DFT results

We ran r2SCAN+rVV10 on TlKGeSe2S in C2/m and found that its second-order elastic constant C11 is 34.9 GPa, its second-order elastic constant C12 is 3.3 GPa, its second-order elastic constant C13 is 16.2 GPa, its second-order elastic constant C22 is 51.7 GPa, its second-order elastic constant C23 is 6.3 GPa and its second-order elastic constant C33 is 45.6 GPa.
When PaY2NaSe6 in R3 is calculated with r2SCAN+rVV10, the distance to the convex hull is 56 meV atom⁻¹, the cohesive energy per atom is 5.11 eV/atom, the crystallographic density D_x is 5.23 g cm⁻³ and the formation energy E_f calculated with spin–orbit coupling (SOC) is -1.824 eV/atom.
When In2Mg2Ba in P4/mmm is calculated with r2SCAN, the bare intraband plasma frequency ħω_p is 4.69 eV, the lowest bare plasma energy over all polarisations is 4.39 eV, the position of the lowest plasmon resonance is 9.94 eV, the quasi-static Q_LSPR (−ε_1/ε_2) at 633 nm is 0.87, the solar absorptance α_s (opaque) is 37 % and the visible light transmission (VLT) through a 10 nm film is 39 %.
When Cd4Zn2Se5Te in P3m1 (at 1.5 GPa) is calculated with PET-OMat-S (machine-learned potential), the lowest zone-centre optic mode frequency (negative when imaginary) is 21.04 1/cm.